{"formula": "tetragonal AlNi2Pt6", "sg": "#136", "xc": "r²SCAN", "plasma frequency [eV]": 4.34, "root-mean-square Fermi velocity [×10⁵ m/s]": 3.98, "product of resistivity and mean free path [×10⁻¹⁶ Ω m²]": 11.4, "lowest plasma frequency ωp [eV]": 4.27, "highest plasma frequency ωp in any direction [eV]": 4.48, "resistivity–mean free path product along the best axis [×10⁻¹⁶ Ω m²]": 10.1}
{"formula": "tetragonal Cu2S4SbZn", "sg": "#121", "xc": "r²SCAN", "plasma frequency [eV]": 1.96, "root-mean-square Fermi velocity [×10⁵ m/s]": 2.69, "product of resistivity and mean free path [×10⁻¹⁶ Ω m²]": 36.5, "lowest plasma frequency ωp [eV]": 1.21, "highest plasma frequency ωp in any direction [eV]": 2.24, "resistivity–mean free path product along the best axis [×10⁻¹⁶ Ω m²]": 29.5}